| Formula | Symmetry | Method | Peak figure of merit with electrons at 600 K for the lattice scaled from 300 K |
|---|---|---|---|
| LaBO3 | Pnma | derived from AMSET without the carriers' screening of phonons (r2SCAN's bands fitted to HSE06's, with spin-orbit coupling), and from the phonons' Boltzmann equation (r2SCAN) | 0.0487 |
| Cs3Bi7Se12 | Cm | derived from AMSET without the carriers' screening of phonons (r2SCAN's bands fitted to HSE06's, with spin-orbit coupling), and from the phonons' Boltzmann equation (r2SCAN) | 0.378 |